With r2SCAN, we obtain for Hf2TiRh3 in P-3m1 a cell volume (6 atoms) of 98.64 Å³. Calculations on YCu6Ga6 in Immm with r2SCAN yield a unit-cell volume of 371.8 Å³ and a number of atoms in the cell of 26. Calculations on trigonal Sn2Si4C5Ge in P3m1 with SevenNet-0 (machine-learned potential) yield a volume of the unit cell of 167.1 Å³ and a number of formula units Z of 1. With r2SCAN+D3(BJ)-ATM, we obtain for orthorhombic Al2PSb in Pmc2_1 a cell volume V of 194.9 Å³ and a number of formula units Z of 2. With PBEsol, we obtain for hexagonal ScFe6Ge6 in P6/mmm (remark: not the ground state) a unit cell volume of 168.3 Å³, a number of atoms in the cell of 13 and a volume per atom of 12.95 Å³. With r2SCAN, we obtain for tetragonal MgY2InO in P4/mmm a unit-cell volume (Z = 1) of 109.9 Å³. With BEEF-vdW, we obtain for tetragonal LaRuGe3 in I4mm a volume of the unit cell of 204.6 Å³, a number of formula units Z of 2 and a volume per atom of 20.46 Å³. With BLYP, we obtain for Ru2TiSi in Fm-3m a unit cell volume (Z = 4) of 224.6 Å³.